Computed values

Heusler Ni2FeSi [Fm-3m] was studied in DFT (r2SCAN), where its magnetization M equals 0.0 μB per atom.

Within hybrid DFT (HSE06), C22H30NiS4 [P-1] is found to have a calculated band gap of 3.0 eV.

Within hybrid DFT (HSE06), vacancy-assisted diffusion of substitutional Si on Hf sites in hafnium dioxide [P2$_{1}$/c] (monoclinic, charge state -4) is found to have an energy barrier for migration along [1 $\bar{1}$ $\bar{1}$] of 5.01 eV and a maximum E$_{saddle}$ among steps that move the dopant of 4.18 eV.

Within r2SCAN+rVV10 shifted to the HSE06 gap, Na$_{2}$RbCsCl$_{4}$ [P2/m] is found to have a direct-transition absorption onset at α = 1 × 10⁴ cm⁻¹ of 6.15 eV, a calculated absorption edge offset above E$_{g}$ of 0.08 eV, a direct-transition absorption onset at α = 10 × 10⁴ cm⁻¹ of 6.98 eV, a linear absorption coefficient (direct transitions, 589 nm) of 0.00 per μm and a η$_{max}$ of an ideal 0.5 μm thick solar cell (direct transitions only) of 0.0 %.

Within hybrid DFT (HSE06), MnBi$_{2}$F$_{11}$ [C2/c] is found to have a largest magnitude of the magnetisation integrated over one Mn-centred atomic sphere of 2.46 Bohr magnetons.

Within r2SCAN+rVV10, Bi$_{3}$Pd$_{2}$Sr$_{3}$ [Cmcm] is found to have a ρ$_{calc}$ of 8.03 g/cm^3, a signed distance to the hull of all other phases (positive above) of 7 meV per atom, a cohesive energy of 3.67 eV atom⁻¹ and a DOS(E$_{F}$) of 0.32 per eV per atom.

ZrLa$_{2}$Se$_{5}$ [Pnma] was studied in r2SCAN+rVV10 (remark: without LO-TO splitting), where its highest optical phonon frequency at Γ equals 235 cm⁻¹.

A small electron polaron in NbLaCa$_{2}$O$_{6}$ [R3] was studied in DFT (r2SCAN), where its trapping energy E$_{trap}$ equals 0.79 eV, its depth of the level below the bottom of the conduction band equals 1.81 eV and its structural distortion energy ΔE$_{dist}$ equals 1.02 eV.

NaMgCrCl6 [P-31c] was studied in r2SCAN+U, where its magnetization M equals 0.3 μB per atom.

Hf3ZrAl2 [Fmm2] was studied in DFT (r2SCAN), where its density of states at the Fermi level with spin-orbit coupling equals 0.90 per eV per atom and its spin-orbit-corrected cohesive energy E$_{coh}$ equals 5.46 eV atom⁻¹.

an IrO$_{2}$(101) [P4$_{2}$/mnm]/Li$_{2}$O(111) [Fm$\bar{3}$m] Schottky contact was studied in r2SCAN+rVV10 with HSE06 band edges (remark: this method failed a lab check: a barrier's change between two metals on one substrate), where its n-type SBH equals 4.43 eV and its p-type SBH equals 2.24 eV.

Within DFT (r2SCAN), Fe$_{3}$CrNb$_{2}$ [P6$_{3}$/mmc] is found to have a Cr magnetic moment of 1.37 Bohr magnetons.

Within DFT (PBEsol), Zn$_{2}$CuBa [R$\bar{3}$m] is found to have a magnetization M of 0.0 μB per atom.

Within hybrid DFT (HSE06), substitutional B on the N site (B$_{N}$) (next to 3 Mo and 3 Zr) in MoZrN$_{2}$ [Pnma] (1 in every 16 substituted) is found to have a substitution energy E$_{sub}$ of 1.1 eV.

InHg$_{2}$AgSe$_{4}$ [I$\bar{4}$2m] was studied in HSE06 + spin-orbit coupling, where its conduction-band effective mass equals 0.05 m0.

Within DD-RSH-CAM, the O vacancy (Vac$_{O}$) in zircon-type scandium orthovanadate [I4$_{1}$/amd] (remark: further charges may be stable) is found to have a transition level ε(1+/0) measured from the VBM of 4.09 eV and a transition level ε(1+/0) measured down from the CBM of 1.54 eV.

Within DFT (r2SCAN), CaPbCr2O8 [P-3m1] is found to have a 2p orbital population per O atom (occupied states) of 4.7 and a mean energy of the filled oxygen 2p states measured from the valence band edge of -2.14 eV.

BeTi [Pm$\bar{3}$m] was studied in DFT (r2SCAN), where its high-energy cut-off of the phonon spectrum equals 68 meV.

Within DFT (r2SCAN), HgNaCsF$_{6}$ [P312] is found to have an energy above the convex hull of 24 meV per atom, a cohesive energy of 2.79 eV atom⁻¹, a ρ$_{calc}$ of 4.11 g/cm^3 and a formation energy with SOC of -1.967 eV atom⁻¹.

YNiCu2 [R3m] was studied in DFT (r2SCAN), where its CIELAB lightness L* equals 82, its a* value equals 4, its CIELAB b* equals 2 and its chroma (C*$_{ab}$) equals 4.

RbMgSbBr6 [P312] was studied in PET-OMat-S (machine-learned potential), where its elastic tensor component C$_{44}$ equals 4.38 GPa, its Poisson's ratio (Hill) equals 0.323, its polycrystalline P-wave velocity equals 2.300 km s⁻¹, its isotropic aggregate V$_{S}$ equals 1.177 km s⁻¹ and its Debye temperature from elastic wave velocities equals 116.1 K.

Substitutional Mg on the Y site (Mg$_{Y}$) in Y$_{2}$OS$_{2}$ [P2$_{1}$/c] (4e position (0.08, 0.14, 0.32), grown under conditions most conducive to this defect) was studied in r2SCAN with HSE06 band edges (remark: further charges may be stable), where its charge-state 0 formation energy (E$_{F}$ at the VB maximum) equals 1.88 eV and its charge-state -1 formation energy (E$_{F}$ at the VB maximum) equals 2.33 eV.

Within DFT (r2SCAN), IrRhCaP$_{2}$ [C2/m] is found to have a calcium electric field gradient (V$_{zz}$) of -1.06 ×10²¹ V/m², an EFG asymmetry (Ca) of 0.55, a size of the Ca NMR quadrupolar coupling C$_{Q}$ of 1.05 MHz, a frequency of the uppermost Ca NQR line of 0.217 MHz and a rhodium electric field gradient (V$_{zz}$) of 5.88 ×10²¹ V/m².

Within r2SCAN+rVV10, Au$_{3}$CsSe$_{2}$ [P$\bar{3}$m1] is found to have an energy above the convex hull of 0.0 meV per atom, a cohesive energy of 3.41 eV atom⁻¹, a ρ$_{calc}$ of 8.33 g/cm^3 and a formation energy with SOC of -0.455 eV atom⁻¹.

Within hybrid DFT (HSE06), CoYF$_{5}$ [C2/c] is found to have a magnetization M of 0.4 μB per atom.

Within DFT (r2SCAN), Al$_{7}$Co$_{2}$Y$_{3}$ [R$\bar{3}$m] is found to have a ρ$_{calc}$ of 4.39 g/cm^3.

TaMnPt6 [P4/mmm] was studied in DFT (r2SCAN), where its Ta magnetic moment equals 0.03 Bohr magnetons and its Mn magnetic moment equals 4.25 Bohr magnetons.

Sn$_{4}$AlZn$_{3}$Sr$_{2}$ [P$\bar{4}$m2] was studied in DFT (r2SCAN), where its Im ε$_{inter}$ at ħω = 0.5 eV equals 24, its Im ε$_{inter}$ at ħω = 0.75 eV equals 14, its Im ε$_{inter}$ at ħω = 1 eV equals 15, its Im ε$_{inter}$ at ħω = 1.25 eV equals 15, its Im ε$_{inter}$ at ħω = 1.5 eV equals 16 and its Im ε$_{inter}$ at ħω = 2 eV equals 26.

Within DFT (r2SCAN), Au$_{4}$MgCa$_{2}$Si$_{3}$ [P$\bar{4}$m2] is found to have a density of states at the Fermi level with spin-orbit coupling of 0.39 per eV per atom.

PtCo$_{2}$V [P4/mmm] was studied in DFT (r2SCAN), where its magnetization M equals 0.2 μB per atom.

Within r2SCAN + spin-orbit coupling, electrons in β-SrCN2 [R-3m] is found to have a thermoelectric power (TEP) at 900 K with doping of 1e+18 per cubic centimetre of -568 μV K⁻¹, a thermoelectric power (TEP) at 900 K with doping of 1e+19 per cubic centimetre of -371 μV K⁻¹ and a thermoelectric power (TEP) at 900 K with doping of 1e+20 per cubic centimetre of -184 μV K⁻¹.

Au$_{3}$Pd$_{12}$V [P4/mmm] was studied in DFT (r2SCAN), where its calculated E$_{g}$^SOC equals 0.00 eV.